Simulation summary

According to r2SCAN, pyrite-type PtSb2 [Pa-3] has a volume of the unit cell of 275.2 Å³ and a number of formula units Z of 4. According to r²SCAN+rVV10, Si2BP [I-42d] has a volume of the unit cell of 242.1 Å³, a number of atoms in the cell of 16 and a volume per atom of 15.13 Å³. At the HSE06+D3(BJ) level, 1T-tantalum diselenide [#164] shows a volume of the unit cell (3 atoms) of 60.58 Å³ and a volume per atom of 20.19 Å³. According to PBEsol, TaV3O8 [Amm2] has a volume of the unit cell of 287.7 Å³, a number of formula units Z of 2 and a volume per atom of 11.99 Å³. According to PET-OMAD-S+D3(BJ) (machine-learned potential), AuBiAsBr [R3m] has a volume of the unit cell (hexagonal axes, 12 atoms) of 346.5 Å³. According to r2SCAN, Ba₆Mg₂₃In [#225] has a volume of the unit cell of 3637 Å³ and a number of formula units Z of 4. According to PBEsol, PtZnC₄N₄ [#132] has a volume of the unit cell (Z = 2) of 385.8 Å³. According to r2SCAN, tantalum mononitride (TaN) [#186] has a volume of the unit cell (Z = 2) of 51.77 Å³. At the MS2 level, ScNb₂Al₄ [#139] shows a volume of the unit cell of 249.2 Å³ and a number of atoms in the cell of 14. At the PBEsol level, Cu₂ZnGeS₂Te₂ [#42] shows a volume of the unit cell of 710.6 Å³ and a number of formula units Z of 4. According to r2SCAN, Fe2Pt [I41/amd] has a volume of the unit cell of 321.1 Å³ and a number of formula units Z of 8. At the vdW-DF2 level, RuNiPd₄ [#38] shows a volume of the unit cell of 192.2 Å³, a number of formula units Z of 2 and a volume per atom of 16.02 Å³. At the r2SCAN level, FeNi₂Au [#129] shows a volume of the unit cell (8 atoms) of 101.1 Å³. At the r2SCAN level, NaPtO6I [P312] shows a volume of the unit cell (Z = 1) of 117.9 Å³. According to r2SCAN, Ta₃FeB₇ [#63] has a volume of the unit cell of 392.9 Å³ and a number of atoms in the cell of 44. At the r²SCAN+rVV10 level, CsLiO [#14] shows a volume of the unit cell of 228.4 Å³ and a number of atoms in the cell of 12. According to r2SCAN, ScPt₂Cd [#225] has a volume of the unit cell of 278.6 Å³ and a number of formula units Z of 4. At the r²SCAN+rVV10 level, V₃F₁₄ [#14] shows a volume of the unit cell (34 atoms) of 460.0 Å³. At the Stillinger-Weber (force field) level, Cd₄S₃Te [#6] shows a volume of the unit cell (8 atoms) of 215.2 Å³. According to PBEsol, Sr₃HfTiO₇ [#107] has a volume of the unit cell (24 atoms) of 328.5 Å³ and a volume per atom of 13.69 Å³. According to rev-vdW-DF2, lawrencite (iron(II) chloride) [#166] has a volume of the unit cell (hexagonal axes) of 184.2 Å³, a number of formula units Z of 3 and a volume per atom of 20.47 Å³. At the SCAN+rVV10 level, LaPt₄Zn [#65] shows a volume of the unit cell of 211.8 Å³, a number of atoms in the cell of 12 and a volume per atom of 17.65 Å³. According to r2SCAN, Li₃Ba₄SiP₂ [#160] has a volume of the unit cell (hexagonal axes, Z = 3) of 963.0 Å³ and a volume per atom of 32.10 Å³. At the r2SCAN level, NaCrF₃ [#62] shows a volume of the unit cell of 252.8 Å³ and a number of formula units Z of 4. At the PBEsol level, Cs₂PdF₃Cl [#38] shows a volume of the unit cell of 359.0 Å³, a number of atoms in the cell of 14 and a volume per atom of 25.64 Å³. At the r2SCAN level, Pd₂CuAl [#139] shows a volume of the unit cell of 108.6 Å³ and a number of atoms in the cell of 8. According to PBEsol, InAlAs2 [P3m1] has a volume of the unit cell of 101.8 Å³ and a number of formula units Z of 1. According to PBE, Ru2IrCo [I4/mmm] has a volume of the unit cell of 105.4 Å³, a number of atoms in the cell of 8 and a volume per atom of 13.18 Å³. According to PBEsol, manganese(II) telluride (MnTe) [#216] (remark: not the ground state) has a volume of the unit cell (Z = 4) of 242.0 Å³. According to PBEsol, Zn2STe [P-4m2] has a volume of the unit cell of 93.35 Å³ and a number of formula units Z of 1. At the r2SCAN level, Co3Pt [C2/m] shows a volume of the unit cell (Z = 2) of 97.12 Å³. According to r²SCAN+rVV10, Ag₄PtSe₃ [#14] has a volume of the unit cell of 632.6 Å³, a number of atoms in the cell of 32 and a volume per atom of 19.77 Å³.